Simulation summary

According to r²SCAN, Pd₂Be₅B (R3m) has a ρ of 5.84 g/cc, a cohesive energy of 4.22 eV atom⁻¹ and a DOS at EF of 0.23 per eV per atom.

At the PBE level, rhodochrosite (MnCO3) (R-3c) shows a ρ of 3.63 g/cc, a decomposition energy (negative if stable) of 18 meV/atom and a cohesive energy of 5.64 eV atom⁻¹. In experiments on MnCO3 (R-3c), the density is 3.6 g/cm³ (rhodochrosite).

According to r2SCAN+rVV10, CsV₂OS₂ (P4/mmm) has a ρ of 4.48 g/cc, a decomposition energy (negative if stable) of -85 meV/atom, a cohesive energy of 5.09 eV atom⁻¹ and a DOS at EF of 0.23 per eV per atom.

At the r2SCAN+rVV10 level, SnTa₂O₅Cl₂ (I4/mmm) shows a ρ of 6.11 g/cc and a cohesive energy of 6.08 eV atom⁻¹.

According to r²SCAN, Cu₂B₂S₃ (Cmcm) has a ρ of 4.29 g/cc and a cohesive energy of 4.28 eV atom⁻¹.

According to PBE, CeCo₄B (P6/mmm) has a ρ of 8.62 g/cc, a decomposition energy (negative if stable) of 19 meV/atom, a cohesive energy of 5.43 eV atom⁻¹ and a DOS at EF of 1.33 per eV per atom.

According to r2SCAN+U, CrV₃O₈ (Cm) has a ρ of 4.67 g/cc and a decomposition energy (negative if stable) of 22 meV/atom.

At the r2SCAN+rVV10 level, Ga₂HfCl₆ (P-31m) shows a ρ of 3.39 g/cc and a cohesive energy of 3.84 eV atom⁻¹.

At the r²SCAN level, ScPtBe (P6₃/mmc) (spin polarization neglected) shows a ρ of 8.87 g/cc, a cohesive energy of 5.38 eV atom⁻¹ and a DOS at EF of 0.60 per eV per atom.

At the r²SCAN level, KHgZn (Pnma) shows a ρ of 6.18 g/cc, a decomposition energy (negative if stable) of 116 meV/atom, a cohesive energy of 1.02 eV atom⁻¹ and a DOS at EF of 0.53 per eV per atom.

At the r2SCAN+U level, lithium iron(III) oxide (P-31m) shows a ρ of 4.57 g/cc and a decomposition energy (negative if stable) of 88 meV/atom. Measurements on LiFeO2 (cubic, Fm-3m) find a density of 4.368 g/cm³ (single crystal).

According to PBEsol, CsCl-type SiRu (Pm-3m) has a ρ of 8.703 g/cc, a mean NN distance of 2.520 Å, a unit-cell edge length a of 2.910 Å and a ⟨dNN⟩ (Si site, 8-fold coordination) of 2.520 Å. In the lab, it shows a density of 8.5 g/cm³ (β, B2) and a = 2.9 Å (α, CsCl type).

At the r2SCAN+U level, MnSi(BO₃)₂ (R-3) shows a ρ of 3.84 g/cc.

According to r2SCAN+rVV10, NaMgSb (P4/nmm) has a ρ of 3.46 g/cc, a decomposition energy (negative if stable) of -121 meV/atom and a cohesive energy of 2.56 eV atom⁻¹.

At the r²SCAN level, NaCa3Ag2P3 (Amm2) shows a ρ of 4.04 g/cc, a decomposition energy (negative if stable) of 3 meV/atom and a cohesive energy of 3.49 eV atom⁻¹.

According to r²SCAN, OsSbP (Pmn2₁) has a ρ of 10.50 g/cc.

At the r²SCAN level, YScGe2 (Amm2) shows a ρ of 5.52 g/cc, a decomposition energy (negative if stable) of 32 meV/atom, a cohesive energy of 4.88 eV atom⁻¹ and a DOS at EF of 0.47 per eV per atom.

According to PBEsol, dibarium nitride (R-3m) has a ρ of 4.812 g/cc, a mean NN distance of 2.704 Å, a unit-cell edge length a of 3.921 Å, a c lattice constant of 22.45 Å and a ⟨dNN⟩ (Ba site, 3-fold coordination) of 2.704 Å. Measurements on it find a = 4.029, c = 22.425 Å (293 K).

At the r²SCAN level, NbBO₄ (I4₁/a) shows a ρ of 5.68 g/cc, a decomposition energy (negative if stable) of 196 meV/atom and a cohesive energy of 6.60 eV atom⁻¹. Experiment gives NbBO4 (zircon type, I41/amd) a density of 5.27 g/cm³ (X-ray density).

According to r²SCAN, NaVWO₆ (Cm) has a ρ of 5.08 g/cc, a decomposition energy (negative if stable) of 14 meV/atom and a cohesive energy of 5.82 eV atom⁻¹.

At the r2SCAN+rVV10 level, KYAs₂O₇ (C2) shows a ρ of 3.89 g/cc, a decomposition energy (negative if stable) of 43 meV/atom and a cohesive energy of 5.04 eV atom⁻¹.

At the r2SCAN+U level, RbBaCoF₆ (F-43m) shows a ρ of 4.87 g/cc and a decomposition energy (negative if stable) of -6 meV/atom.

At the PBE level, LiIr₂Be (Fm-3m) shows a ρ of 14.58 g/cc, a decomposition energy (negative if stable) of 204 meV/atom, a cohesive energy of 5.20 eV atom⁻¹ and a DOS at EF of 0.86 per eV per atom.

According to r2SCAN+rVV10, CsMnSbAs (P21/m) has a ρ of 5.03 g/cc.

According to r2SCAN+rVV10, NO₂Br (Cmc2₁) has a ρ of 2.61 g/cc, a decomposition energy (negative if stable) of 88 meV/atom and a cohesive energy of 3.08 eV atom⁻¹.

According to BEEF-vdW, DyGa3 (Pm-3m) has a ρ of 7.75 g/cc and a DOS at EF of 0.45 per eV per atom.

At the r²SCAN level, HfAuIn (F-43m) shows a ρ of 12.25 g/cc, a decomposition energy (negative if stable) of -60 meV/atom and a cohesive energy of 4.58 eV atom⁻¹.

At the r2SCAN+rVV10 level, Pb5Hg2Br10 (Amm2) shows a ρ of 7.13 g/cc, a decomposition energy (negative if stable) of 44 meV/atom and a cohesive energy of 2.76 eV atom⁻¹.

According to r²SCAN, RbSbO₃ (R-3) has a ρ of 5.10 g/cc, a decomposition energy (negative if stable) of -57 meV/atom and a cohesive energy of 4.10 eV atom⁻¹.

According to r2SCAN+D4, CH₃I (Pnma) has a ρ of 3.02 g/cc and a decomposition energy (negative if stable) of 84 meV/atom.

According to r²SCAN, Li₂EuIrIn₂ (Cmcm) has a ρ of 6.87 g/cc, a decomposition energy (negative if stable) of 140 meV/atom, a cohesive energy of 3.22 eV atom⁻¹ and a DOS at EF of 0.58 per eV per atom.

According to r2SCAN+rVV10, Cs₂ScInBr₆ (Fm-3m) has a ρ of 4.04 g/cc, a decomposition energy (negative if stable) of 39 meV/atom and a cohesive energy of 3.51 eV atom⁻¹.